DFT results

compound, space group, system, functional, remark, result
Li2O, Fm-3m, holes, r2SCAN+SOC, -, maximum power factor per unit relaxation time (PF/τ) at 300 K 31 ×10¹⁰ W/(m K² s); maximum power factor per unit relaxation time (PF/τ) at 600 K 66 ×10¹⁰ W/(m K² s); maximum power factor per unit relaxation time (PF/τ) at 900 K 94 ×10¹⁰ W/(m K² s)
Zr2NiAs2, P63/mmc, electrons, HSE06+SOC, -, maximum power factor per unit relaxation time (PF/τ) at 600 K 18 ×10¹⁰ W/(m K² s); maximum power factor per unit relaxation time (PF/τ) at 900 K 32 ×10¹⁰ W/(m K² s)
InPSeS3, "P1, no. 1", valence-band holes, r2SCAN+SOC, -, maximum power factor per unit relaxation time (PF/τ) at 300 K 9.3 ×10¹⁰ W/(m K² s); maximum power factor per unit relaxation time (PF/τ) at 600 K 22 ×10¹⁰ W/(m K² s); maximum power factor per unit relaxation time (PF/τ) at 900 K 31 ×10¹⁰ W/(m K² s)
cubic BaBiO3, Fm-3m, holes, HSE06+SOC, -, maximum power factor per unit relaxation time (PF/τ) at 300 K 41 ×10¹⁰ W/(m K² s); maximum power factor per unit relaxation time (PF/τ) at 600 K 70 ×10¹⁰ W/(m K² s); maximum power factor per unit relaxation time (PF/τ) at 900 K 90 ×10¹⁰ W/(m K² s)
K3Ag3As2, "R-3m, no. 166", CB electrons, r2SCAN+SOC, -, maximum power factor per unit relaxation time (PF/τ) at 300 K 9.7 ×10¹⁰ W/(m K² s); maximum power factor per unit relaxation time (PF/τ) at 600 K 31 ×10¹⁰ W/(m K² s); maximum power factor per unit relaxation time (PF/τ) at 900 K 53 ×10¹⁰ W/(m K² s)
PrAsO4, I41/a, electrons, hybrid DFT (HSE06), -, maximum power factor per unit relaxation time (PF/τ) at 300 K 25 ×10¹⁰ W/(m K² s); maximum power factor per unit relaxation time (PF/τ) at 600 K 56 ×10¹⁰ W/(m K² s); maximum power factor per unit relaxation time (PF/τ) at 900 K 76 ×10¹⁰ W/(m K² s)
KZn2(BO3)Cl2, "R32, no. 155", CB electrons, r2SCAN+SOC, -, maximum power factor per unit relaxation time (PF/τ) at 300 K 2.9 ×10¹⁰ W/(m K² s); maximum power factor per unit relaxation time (PF/τ) at 600 K 8.0 ×10¹⁰ W/(m K² s); maximum power factor per unit relaxation time (PF/τ) at 900 K 14 ×10¹⁰ W/(m K² s)
Sr2HfZrO6, Fm-3m, electrons, HSE06+SOC, -, maximum power factor per unit relaxation time (PF/τ) for Seebeck magnitudes ≥ 100 μV/K at 300 K 9.1 ×10¹⁰ W/(m K² s); maximum power factor per unit relaxation time (PF/τ) for Seebeck magnitudes ≥ 100 μV/K at 600 K 33 ×10¹⁰ W/(m K² s)
LaAuSn, "P63mc, no. 186", CB electrons, r2SCAN+SOC, "The undoped crystal's own electrons and holes change the coefficient by 10 μV/K or more up to 10²¹ per cm³ at 300 K, up to 10²¹ at 600 K and up to 10²¹ at 900 K, and the second set's often at heavier doping and lower temperature too. Those values, of which some even have their sign reversed, hang on the overlap, and on giving electrons and holes the same relaxation time. r2SCAN can close a real gap", maximum power factor per unit relaxation time (PF/τ) at 300 K 21 ×10¹⁰ W/(m K² s); maximum power factor per unit relaxation time (PF/τ) at 600 K 34 ×10¹⁰ W/(m K² s); maximum power factor per unit relaxation time (PF/τ) at 900 K 31 ×10¹⁰ W/(m K² s)
Mg6SiO8, "Fm-3m, no. 225", valence-band holes, HSE06+SOC, -, maximum power factor per unit relaxation time (PF/τ) at 300 K 32 ×10¹⁰ W/(m K² s); maximum power factor per unit relaxation time (PF/τ) at 600 K 49 ×10¹⁰ W/(m K² s); maximum power factor per unit relaxation time (PF/τ) at 900 K 53 ×10¹⁰ W/(m K² s)
Rh2WO6, "P42/mnm, no. 136", CB electrons, r2SCAN+SOC, "The undoped crystal's own electrons and holes change the coefficient by 10 μV/K or more up to 10¹⁹ per cm³ at 300 K, up to 10²⁰ at 600 K and up to 10²⁰ at 900 K, and the second set's often at heavier doping and lower temperature too. Those values hang on the gap, and on giving electrons and holes the same relaxation time. r2SCAN usually makes a gap too narrow. HSE06 gives these bands a gap of 1.21 eV", maximum power factor per unit relaxation time (PF/τ) at 300 K 6.0 ×10¹⁰ W/(m K² s); maximum power factor per unit relaxation time (PF/τ) at 600 K 22 ×10¹⁰ W/(m K² s); maximum power factor per unit relaxation time (PF/τ) at 900 K 37 ×10¹⁰ W/(m K² s)
CaTaNbO6, "P-31c, no. 163", valence-band holes, r2SCAN+SOC, -, maximum power factor per unit relaxation time (PF/τ) at 300 K 19 ×10¹⁰ W/(m K² s); maximum power factor per unit relaxation time (PF/τ) at 600 K 27 ×10¹⁰ W/(m K² s); maximum power factor per unit relaxation time (PF/τ) at 900 K 29 ×10¹⁰ W/(m K² s)
Ba4InNbO8, "Cmmm, no. 65", CB electrons, r2SCAN+SOC, -, maximum power factor per unit relaxation time (PF/τ) at 300 K 6.7 ×10¹⁰ W/(m K² s); maximum power factor per unit relaxation time (PF/τ) at 600 K 17 ×10¹⁰ W/(m K² s); maximum power factor per unit relaxation time (PF/τ) at 900 K 23 ×10¹⁰ W/(m K² s)
Ca6Ge2NF, "Fm-3m, no. 225", valence-band holes, HSE06+SOC, -, maximum power factor per unit relaxation time (PF/τ) for Seebeck magnitudes ≥ 100 μV/K at 300 K 5.9 ×10¹⁰ W/(m K² s); maximum power factor per unit relaxation time (PF/τ) for Seebeck magnitudes ≥ 100 μV/K at 600 K 24 ×10¹⁰ W/(m K² s)
YMgTl, "P-62m, no. 189", valence-band holes, r2SCAN+SOC, "The undoped crystal's own electrons and holes change the coefficient by 10 μV/K or more up to 10²⁰ per cm³ at 300 K, up to 10²⁰ at 600 K and up to 10²¹ at 900 K, and the second set's often at heavier doping and lower temperature too. Those values, of which some even have their sign reversed, hang on the overlap, and on giving electrons and holes the same relaxation time. r2SCAN can close a real gap. HSE06 gives these bands no gap", maximum power factor per unit relaxation time (PF/τ) at 300 K 3.9 ×10¹⁰ W/(m K² s); maximum power factor per unit relaxation time (PF/τ) at 600 K 9.5 ×10¹⁰ W/(m K² s); maximum power factor per unit relaxation time (PF/τ) at 900 K 13 ×10¹⁰ W/(m K² s)
NaBa4CuO4(CO3)2, I-42m, electrons, HSE06+SOC, -, maximum power factor per unit relaxation time (PF/τ) at 300 K 7.4 ×10¹⁰ W/(m K² s); maximum power factor per unit relaxation time (PF/τ) at 600 K 13 ×10¹⁰ W/(m K² s); maximum power factor per unit relaxation time (PF/τ) at 900 K 18 ×10¹⁰ W/(m K² s)